Calculated properties

We ran DFT-r2SCAN on Zn2SnO4 [Cmmm] (at 600 K) and found that its lattice thermal conductivity κ_L of an individual 100 nm crystallite along the a axis is 4.3 W m-1 K-1, its single-grain lattice thermal conductivity κ_l (b axis, 100 nm grain) is 3.2 W m-1 K-1 and its single-grain lattice thermal conductivity κ_l (c axis, 100 nm grain) is 5.9 W m-1 K-1.

When CaFeGe2Ir [I-4m2] is calculated with DFT-r2SCAN, the net magnetization is 0.54 Bohr magnetons per atom.

When GeRu2SiY [I4mm] (+3% equibiaxial strain in (001), other strain components zero) is calculated with optB86b-vdW, the strain-induced change in total energy is 32.11 meV per atom and the mean biaxial stress (tension positive) is 9.537 GPa.

We ran r²SCAN+U on Li2Ba3UO6 [C2/m] and found that its D(E_F) is 0.069 per eV per atom.